According to r2SCAN, Sr2Cu(PO4)2 [C2/m, No. 12] has a band-gap shift per unit pressure of 8.6 meV/GPa, a calculated band-gap deformation potential dE_g/d ln V of -0.62 eV, a calculated change in the smallest direct energy gap per unit volumetric strain of -0.76 eV, a relative change in magnetic moment per unit volumetric strain, (dM/M)/(dV/V) of 0.07 and a bulk modulus B of 71.6 GPa. At the PBEsol level, Fe5Al4Si [P4/mmm, No. 123] shows a minimum optical phonon frequency ω_min at the Γ point (imaginary modes negative) of 113.8 1/cm.